Calculated properties

HSE run on InGa3Al2N6 (C222), -3% biaxial strain in the (001) plane finished: calculated band-gap energy = 3.13 eV
LDA run on L1₂-ordered AgPt₃, +2.4% biaxial strain in the (001) plane, other dimensions held finished: lowest ω_opt(Γ) (< 0 if imaginary) = 104.7 cm⁻¹
r²SCAN run on SnCrPdO₆ (P4₂nm, tetragonal), at 600 K finished: phonon thermal conductivity along the a axis = 7.7 W/m·K, κph ∥ b = 7.7 W/m·K, lattice part of the thermal conductivity along c = 8.2 W/m·K
HSE06 + spin-orbit coupling run on InAlSb2 (I-42d), holes finished: S (300 K, doping 1e+18 cm⁻³) = 418 μV K⁻¹, S (300 K, doping 1e+19 cm⁻³) = 227 μV K⁻¹, S (300 K, doping 1e+20 cm⁻³) = 80 μV K⁻¹, S (300 K, doping 1e+21 cm⁻³) = 25 μV K⁻¹